Simulation summary

r²SCAN with the coupling to phonons run on orthorhombic ZrTi2Ni (Cmcm), spin-orbit: if heavy finished: Sommerfeld coefficient γ in r2SCAN, with any correction for spin-orbit coupling = 19.75 mJ/(mol K²)
r²SCAN+rVV10 run on rhombohedral K3GdCl6 (R-3) finished: effective density of valence states at 300 K = 1e+20 per cm³, distance to the next valence band of its spin = 0.02 eV, distance to the valence top of the other spin = 0.13 eV
HSE06+SOC run on Sr3CaTi4O12 (C2), holes finished: Seebeck coefficient at 300 K (doping 1e+18 per cm³) = 721 μV/K, Seebeck coefficient at 300 K (doping 1e+19 per cm³) = 523 μV/K, Seebeck coefficient at 300 K (doping 1e+20 per cm³) = 328 μV/K, Seebeck coefficient at 300 K (doping 1e+21 per cm³) = 149 μV/K
DFT (r2SCAN) run on orthorhombic BaCaTi2O6 (Amm2), for T = 600 K finished: median free path (heat carriers) = 6.2 nm, median speed (heat carriers) = 3.4 km/s, median lifetime (heat carriers) = 2.1 ps
DFT (r2SCAN) run on spinel MgIn2O4 (110) surface (Fd-3m), terminated by a half-occupied layer of InO2 over MgInO2 finished: outer atoms move out from slab middle (O) = -0.05 Å, outer atoms move out from slab middle (In) = -0.13 Å
DFT (r2SCAN) run on Mn2Pd5Pt (Pbam) finished: states at the Fermi level = 0.83 per eV per atom
DFT (r2SCAN) run on monoclinic Mg2Pt2Ga3 (C2/m) finished: bulk modulus = 108 GPa
B3LYP run on tetragonal CaC2 (I4/mmm), biaxially strained by +1.5% in the (001) plane finished: calculated band gap = 3.24 eV
DFT (r2SCAN) run on tetragonal Cr7Sn (I4/mmm) (remark: doubtful) finished: density of states within about 0.2 eV of the Fermi level = 0.468 states/eV per atom, spin polarisation near the Fermi level = 8.94 %, shear modulus (Hill average) = 77.28 GPa, Young's modulus (Hill average) = 181.8 GPa, elastic constant C11 = 204.4 GPa, elastic constant C12 = 35.95 GPa
r²SCAN+rVV10 run on rhombohedral Ca3HgI8 (R-3m) finished: mean Bader charge (Ca) = 1.52 e, mean Bader charge (Hg) = 0.55 e, mean Bader charge (I) = -0.64 e
vdW-DF3-opt2 run on BaZnBiH (P3m1) finished: calculated smallest direct gap = 0.331 eV
DFT (r2SCAN) run on trigonal SrYPt2Zn2 (P-3m1) (remark: doubtful) finished: density of states within about 0.2 eV of the Fermi level = 0.565 states/eV per atom
DFT (PBEsol) run on trigonal CaSiSeO6 (P312) finished: lowest optical phonon at the zone centre (negative if imaginary) = 188.8 cm⁻¹, mean electronic relative permittivity = 3.594, long-wavelength refractive index (mean over directions) = 1.896, birefringence (extraordinary less ordinary index) = -0.190
DFT (r2SCAN) run on Y3Au4Al2 (C2/m) finished: permittivity at 633 nm (ε1) = -7.0, permittivity at 633 nm (ε2) = 15
r²SCAN+rVV10 with HSE06 band edges run on tetragonal Sr4SbAsO (I4mm), O-site vacancy (V_O), at the chemical potential limit most favorable to the defect (remark: further charges may be stable) finished: formation energy with Fermi level at valence band top (charge +2) = -0.88 eV, formation energy with Fermi level at valence band top (charge +1) = -0.85 eV, formation energy with Fermi level at valence band top (charge 0) = 0.63 eV
hybrid DFT (HSE06) run on I-42d CuAlTe2(001) on F-43m CdSe(100), fit 2 (remark: not checked against measurements) finished: valence offset (film less substrate) = 1.15 eV, conduction offset (film less substrate) = 1.87 eV
DFT (r2SCAN) run on hexagonal NbWRh6 (P-6m2) finished: reflectance (450 nm) = 69 %, reflectance (550 nm) = 63 %, reflectance (633 nm) = 62 %, reflectance (650 nm) = 62 %
r²SCAN+rVV10 run on cubic MgSe (Pm-3n) finished: formation energy = -1.33 eV/atom [measured: MgSe (phase not stated): formation enthalpy -65.2 kcal/mol (298 K)]
hybrid DFT (HSE06) run on Ni6Zn2Ge, (10-10) film, about 12 Å thick (on the ordered crystal's own axes), with Au for the outermost Ni finished: work function = 4.97 eV
DFT (r2SCAN) run on orthorhombic Y3Ge2S (Immm) finished: colour CIELAB (L*) = 65, colour CIELAB (a*) = 4, colour CIELAB (b*) = 5, colour CIELAB (C*) = 6
DFT (r2SCAN) run on monoclinic K2Cu2ThS4 (C2/m) finished: energy above hull = 1 meV/atom, cohesive energy = 4.45 eV/atom, density = 4.51 g/cm³, formation energy with spin-orbit coupling = -1.425 eV/atom
r²SCAN+rVV10 run on rhombohedral Y8SbTe4Se3 (R-3m) finished: volume = 27.1 Å³/atom
DFT (r2SCAN) run on monoclinic BaMnGe2S6 (C2/c) finished: distance to the next valence band of its spin = 0.04 eV
r²SCAN and r²SCAN+rVV10 run on orthorhombic BaAu2GeS4 (I222) (remark: signs depend on the cell's orientation) finished: electrons' part of the Pockels coefficient (r41) = -1.62 pm/V, electrons' part of the Pockels coefficient (r52) = -1.41 pm/V, electrons' part of the Pockels coefficient (r63) = -1.33 pm/V
r²SCAN+rVV10 run on cubic LaY3Se4 (Pm-3m) finished: unscreened plasma energy of free electrons = 6.01 eV, lowest plasmon = 2.73 eV, width of clear window above plasmon = 0.00 eV, plasmonic quality −ε1/ε2 at 633 nm = 1.7, sunlight absorbed by an opaque piece = 33 %, daylight through a 10 nm film = 75 %
DFT (r2SCAN) run on cubic Ca6TaO8 (111) surface (Fm-3m), terminated by a half-occupied layer of Ca over O finished: surface energy = 0.71 J/m2
DFT (r2SCAN) run on orthorhombic SrAu (Cmcm) finished: elastic constant (C44) = 23.2 GPa, elastic constant (C55) = 22.3 GPa, elastic constant (C66) = 18.4 GPa
r²SCAN+rVV10 run on rhombohedral Ba4Se3S (R-3m), for T = 600 K finished: cubic forces at classical thermal displacements percent of harmonic = 29, four phonon percent of heat carrying phonons scattering = 19, tunnelling percent of conductivity = 7
DFT (r2SCAN) run on Cd5S2Se3 (R3m), +1% biaxial strain in the (0001) plane, other dimensions held finished: lowest optical phonon at the zone centre (negative if imaginary) = 25.87 cm⁻¹
r²SCAN+SOC run on Ta3NbMoS10 (Cm), Cl substituting for S (site 7 of 10), 1 in 30 (remark: doubtful: it includes the strain energy of another functional's geometry) finished: substitution energy = -0.59 eV
DFT (r2SCAN) run on orthorhombic Ca2ZnGa (Amm2) finished: wavelength (dip in reflectance) = 530 nm, reflectance (dip in reflectance) = 51 %
DFT (r2SCAN) run on monoclinic Ni2PdGe2 (Pm) finished: states at the Fermi level = 0.43 per eV per atom